hexagonal LiAlSi₂O₃N₂ [P6₃/mmc] / DFT (r2SCAN) / unit cell volume 171.2 Å³ / number of formula units Z 2 / volume per atom 9.510 Å³
orthorhombic CoO₂ (cobalt dioxide) [Pnnm] / r²SCAN+U / unit cell volume (6 atoms) 50.10 Å³